First-principles data

RuCo3La2P4 (P-4m2, no. 115) / r2SCAN / elastic constant (C11): 281 GPa / elastic constant (C12): 100 GPa / elastic constant (C13): 104 GPa / elastic constant (C33): 227 GPa / elastic constant (C44): 111 GPa / elastic constant (C66): 83.1 GPa
triclinic WO3 (P-1), at 300 K / r2SCAN / frequency below which heat is carried (50%): 83 cm-1 / frequency below which heat is carried (90%): 298 cm-1
NaMgRbTe2 (I-4m2, no. 119) / HSE06 / formation energy: -1.07 eV/atom
LiSbS2 (R-3, no. 148) / r2SCAN / energy above hull: 16 meV/atom / cohesive energy: 3.28 eV/atom / density: 3.60 g/cm³ / formation energy with spin-orbit coupling: -0.766 eV/atom
VTi2O6 (P42/mnm, no. 136) / r2SCAN+U shifted to the HSE06 gap / refractive index at 589 nm (across c): 2.55 / refractive index at 589 nm (along c): 2.64
MgAcLaO4 (Cmcm, no. 63) / r2SCAN / hole mass (along b): 0.71 m_e / hole mass (along c): 4.4 m_e / hole mass (along a): 6.0 m_e
AlGaSc2C (P4/mmm, no. 123) / r2SCAN / field gradient Vzz (C): 1.64 ×10²¹ V/m² / field gradient's asymmetry (C): 0.00
AlAu5Sc4 (P4/mmm, no. 123) / r2SCAN / formation energy: -0.76 eV/atom
RhFe3 (Immm, no. 71) / r2SCAN / reflectance (450 nm): 53 % / reflectance (550 nm): 55 % / reflectance (633 nm): 57 % / reflectance (650 nm): 57 %
MgHfIrZn (F-43m) / SevenNet-0 (machine-learned potential) / bulk modulus: 126 GPa
BaMgIn2Ga (I-4m2) / r2SCAN / elastic constant (C11): 64.6 GPa / elastic constant (C12): 28.0 GPa / elastic constant (C13): 27.0 GPa / elastic constant (C33): 70.2 GPa / elastic constant (C44): 27.4 GPa / elastic constant (C66): 27.3 GPa
CoCd31O16Te16 (C2, no. 5) / r2SCAN / density: 6.43 g/cm³ / energy above competing phases: 136 meV/atom / cohesive energy: 2.64 eV/atom